Computed values

- MnIr3 (Cmmm): r2SCAN volume 14.0 Å3/atom
- RuCu2Al2 (P3m1): PBEsol electronic density of states near the Fermi level (within about 0.2 eV) 0.453 states/eV per atom, shear modulus (VRH average) 47.64 GPa, E_VRH 128.2 GPa, elastic stiffness coefficient c11 204.7 GPa, elastic stiffness coefficient c12 106.3 GPa, elastic stiffness coefficient c13 90.35 GPa
- Au3PSSe3 (Cm): r2SCAN lowest optical phonon frequency at Γ (imaginary shown as negative) -36.99 cm^-1
- Ca2Ge3O8 (C2/m, monoclinic), substitutional F on the O site (FO), site 4i at 0.39 0 0.54: r²SCAN with HSE06 band edges number of unpaired electrons in the +1 charge state 0.00, number of unpaired electrons in the 0 charge state 1, number of unpaired electrons in the -1 charge state 0.00
- Ni6AgS8 (R-3, rhombohedral), substitutional Cl on the S site (ClS) (next to 1 Ag and 3 Ni), 1 in 16: r2SCAN cell length a 9.006 Å, c-axis lattice parameter 10.34 Å, mean dopant-site bond length (CN = 4) 2.436 Å, ΔV/V (per-atom volumes) 0.476 %
- Sr2CaPd7B2 (R-3m, rhombohedral): r2SCAN imaginary part of the interband dielectric function at 3 eV 9.2, imaginary part of the interband dielectric function at 5 eV 5.5
- antimonene monolayer/MoSi2(110): r²SCAN+rVV10 unrelaxed work of adhesion 1.297 J m-2, interface distance d 2.642 Å, work function Φ of the contact 4.144 eV, VL shift on addition of the two-dimensional layer -0.062 eV
- Mg4Pt15Al (P4/mmm, tetragonal): r2SCAN DOS at EF 0.87 per eV per atom
- YPt2Sn (P63/mmc): r2SCAN (remark: without LO-TO splitting) highest phonon wavenumber at q = 0 (without LO–TO splitting) 181 cm^-1
- Na2AgScF6 (R3, rhombohedral): r2SCAN heat of formation -3.13 eV per atom
- Zr4Pt8S12AsSe11 (P3m1): r²SCAN+D3(BJ) electronic density of states near the Fermi level (within about 0.4 eV) 0.124 states/eV per atom
- Li6Nb4Mn5H30 (C2/m, monoclinic): PBEsol+DMFT at 600 K with a fixed double counting, paramagnetic DMFT spectral gap in the paramagnetic state 0.0 eV, mass enhancement m*/m from DFT+DMFT 1.26, Sommerfeld parameter γ per f.u. in dynamical mean-field theory (DMFT) 26.7 mJ/(mol K²), largest DMFT instantaneous on-site magnetic moment (z component) 1.70 Bohr magnetons, DMFT persistent local moment 0.22 Bohr magnetons
- Ti3Co2Pd2As4 (Pm, monoclinic): r2SCAN DOS at EF 0.57 per eV per atom
- MnPt6In (Fm-3m, cubic): r2SCAN maximum integrated spin magnetization within an atomic sphere 4.19 Bohr magnetons
- (11-20) Sc2SbSe surface (R-3m, rhombohedral), 9.9 Å film: LDA electronic density of states near the Fermi level (within about 0.2 eV) 0.520 states/eV per atom
- BaSr3Bi2In2S10 (Cm, monoclinic): r2SCAN avg. distance from Ba to its 8 NNs 3.267 Å, avg. distance from Sr to its 8 NNs 3.194 Å